Calculations on rhombohedral Sr6Nb7O21 in R-3 with r2SCAN yield a G-modulus of 100 GPa, a Young's modulus of elasticity of 256 GPa, a Poisson ratio (ν) of 0.28, a ρ_calc of 5.54 g/cm^3, a bulk modulus B of 194 GPa and a universal anisotropic index of 0.49. Calculations on tetragonal MgAu14Ga in P4/mmm with r2SCAN yield a ρλ product along the least favorable axis of 11.5 ×10⁻¹⁶ Ω m².